Simulation summary

Ni2GaAl (space group P-6m2) (spin-orbit: if heavy) was studied in phonons alone in r²SCAN, at 300 K, where its intrinsic (phonon-limited) resistivity ρ_e-ph at T = 300 K (r²SCAN plus SOC correction, if any) equals 7.66 μΩ-cm and its conduction-electron mean free path at 300 K calculated with r2SCAN plus any correction for spin-orbit interaction equals 16.5 nm.